{"formula": "Mo3In2ZnN6", "sg": "R3m", "xc": "r2SCAN+rVV10", "bulk modulus B [GPa]": 210}
{"formula": "Bi3Sb2Se2", "sg": "C2/m", "xc": "PET-OMAD-S (machine-learned potential)", "bulk modulus B [GPa]": 44}